Calculated properties

According to r²SCAN+rVV10, FrLuMnSe3 (space group Cmcm) has a nearest-neighbour Mn–Se distance of 2.48 Å, a nearest-neighbour Lu–Se distance of 2.82 Å and a nearest-neighbour Fr–Se distance of 3.68 Å.

At the PET-OMat-S (machine-learned potential) level, LaYIrPd (space group F-43m, cubic) shows a polycrystalline P-wave velocity of 3.595 km s⁻¹, a transverse acoustic velocity vT in polycrystalline form of 1.579 km s⁻¹ and a θD^el of 188.2 K.

At the r2SCAN level, PtSeTe (space group P-3m1, trigonal) shows a calculated VBM–CBM gap of 0.00 eV.

According to r²SCAN+rVV10 shifted to the HSE06 gap, Li4TmY3Te8 (space group R-3m, rhombohedral) has a no(589 nm) of 3.19 and a RI at 589 nm (along c) of 2.95.

At the HISS level, chromium(III) oxide (space group Immm, orthorhombic) (spiral order, spins rotating in 120° steps) shows a highest spin moment of any atom of 2.439 Bohr magnetons and a ΔE relative to the FM-initialised state of -20.87 meV per Cr atom. Experiment gives Cr2O3 (R-3c) an ordered moment of 2.8 μB (for Cr, 4.2 K).

According to r²SCAN+D3(BJ), Bi4Te4SeS (space group P2/m) has a lowest zone-centre optic mode frequency (negative when imaginary) of 35.65 cm^-1.

According to r²SCAN+rVV10, Si0.57B0.31Al0.12O1.411N0.249 glass (remark: a learned potential made the glass) has a harmonic specific heat at 500 K of 1.04 J/g·K and a harmonic specific heat at 600 K of 1.11 J/g·K.

At the r2SCAN level, Ag2ZnZr2F14 (space group C2/m, monoclinic) shows a net magnetic moment μ of 0.00 μB/atom.